Simulation summary

Compound & Symmetry & Case & Theory & Electron mobility from full matrix elements, along the best axis [cm²/(V s)] & Electron mobility in the basal plane [cm²/(V s)] & Electron mobility along c, where the crystal is tetragonal, trigonal or hexagonal [cm²/(V s)] & Weighted electron mobility, the mobility times the density-of-states mass to the power 3/2 [cm²/(V s)] & Momentum relaxation time of electrons [fs] & Size of the Seebeck coefficient with 10¹⁸ electrons per cm³, by that model [μV/K] \\
\hline
As₂Te₂Se & R-3m, No. 166 & carriers: electrons & PBEsol, with HSE06's band energies & 2000 & 2000 & 540 & 91 & 110 & 230 \\